Simulation summary

| Compound | Space group | System | Method | Result |
|---|---|---|---|---|
| hexagonal H2In3Lu3Mg3 | P-62m | no spin | r2SCAN | energy of formation -0.30 eV per atom |
| tetragonal CHfPTi | P4/mmm | - | PBE | volume 14.4 Å³ per atom |